Simulation summary

V3Cr5 [Im-3m] / HSE06 / DOS within ~0.4 eV of EF 0.582 states/eV per atom
Ba6Zn3InGe4 [C2] / LDA / DOS within ~0.4 eV of EF 0.596 states/eV per atom
VW2MoSi8 [P4/mmm] / r²SCAN / DOS within ~0.4 eV of EF 0.217 states/eV per atom
WPd7 [I4/mmm], copper incorporated on the palladium sublattice (next to 8 Pd and 4 W), with 14.3% copper / PBEsol / DOS within ~0.4 eV of EF 0.928 states/eV per atom